| Formula | Symmetry | Case | Method | Remark | Result |
|---|---|---|---|---|---|
| α-tantalum hemicarbide | P-3m1 | - | HSE06 + spin-orbit coupling | - | intrinsic electrical conductivity in the a direction divided by the relaxation time at 300 K 120 ×10¹⁸ per Ω m s; intrinsic electrical conductivity in the a direction divided by the relaxation time at 600 K 130 ×10¹⁸ per Ω m s; intrinsic electrical conductivity in the a direction divided by the relaxation time at 900 K 140 ×10¹⁸ per Ω m s; undoped electrical conductivity over relaxation time along the c axis at 300 K 180 ×10¹⁸ per Ω m s; undoped electrical conductivity over relaxation time along the c axis at 600 K 180 ×10¹⁸ per Ω m s; undoped electrical conductivity over relaxation time along the c axis at 900 K 190 ×10¹⁸ per Ω m s |
| Ca<sub>3</sub>Au<sub>2</sub>Ga<sub>9</sub> | Immm | - | r²SCAN | - | plasma frequency ω<sub>p</sub> 3.84 eV; root mean square (RMS) electron velocity on the Fermi surface 6.84 ×10⁵ m/s; resistivity–mean free path product (ρλ) 24.5 ×10⁻¹⁶ Ω m²; minimum unscreened plasma frequency 3.11 eV; ω<sub>p</sub>,max 4.51 eV; ρλ product along the best axis 18.6 ×10⁻¹⁶ Ω m² |
| Y<sub>4</sub>Ga<sub>2</sub>O<sub>9</sub> | Pbcn | - | r²SCAN | - | electron occupation of the 4d subshell per yttrium atom 1.2; Y 4d-band center vs. VBM (occupied states) -2.24 eV; electron occupation of the 4s subshell per gallium atom 0.5; Ga 4s-band center vs. VBM (occupied states) -5.43 eV; electron occupation of the 4p subshell per gallium atom 0.7; Ga 4p-band center vs. VBM (occupied states) -3.31 eV |
| Y<sub>4</sub>IrTeSe<sub>2</sub> | P2/m | - | r2SCAN+rVV10 | - | electron occupation of the 5p subshell per tellurium atom 4.5; occupied Te 5p band center relative to the Fermi level -4.24 eV; electron occupation of the 4p subshell per selenium atom 4.7; occupied Se 4p band center relative to the Fermi level -4.41 eV |
| C<sub>5</sub>H<sub>9</sub>N<sub>2</sub>O<sub>4</sub>P | P2<sub>1</sub> | - | r2SCAN+rVV10 | - | ΔE<sub>hull</sub> 138 meV/atom; cohesive energy 4.70 eV atom⁻¹; density ρ 1.64 g cm⁻³ |
| KScHBP2O9 | P-1 | - | r²SCAN | - | electron Fröhlich coupling constant 13.9; Frohlich coupling strength for holes 8.83; averaged LO-phonon energy E<sub>LO</sub> 73 meV |
| W<sub>11</sub>MoO<sub>36</sub> | Pmmm | - | r²SCAN | - | average W Bader charge 3.24 e; average Mo Bader charge 2.96 e; average O Bader charge -1.07 e |
| CaAg2Te2 | P-3m1 | - | GGA-PBEsol | - | K<sub>0</sub> 50 GPa |
| BiScO4 | Cmmm | at 600 K | r²SCAN | - | median phonon group velocity (heat-carrying modes, κ<sub>max</sub> direction) 3.0 km s⁻¹; median relaxation time of heat-carrying phonons along the highest-κ direction 4.6 ps |
| Fm-3m ScSb(100) on 4H SiC(10-10) | - | - | r2SCAN+rVV10 | this method failed a lab check: work of separation | W<sub>sep</sub> 1.76 J/m2 |
| TlGaPAs | R3m | - | GGA-PBEsol | - | volume per atom 24.9 A^3/atom |
| Ti<sub>2</sub>Sn<sub>3</sub>S<sub>7</sub>Se<sub>3</sub> | P3m1 | uniaxial strain ∥ [11-20]: -0.75% | r2SCAN+D3(BJ) | doubtful | calculated minimum vertical band gap 0.378 eV |